Formula, Symmetry, Theory, Refractive index at 589 nm in a direction 24° from the a axis, Refractive index at 589 nm at 27° to the c axis, Refractive index along the b axis at 589 nm
monoclinic C10H7N5O2, Cc, r2SCAN+rVV10 shifted to the HSE06 gap, 1.58, 2.17, 2.26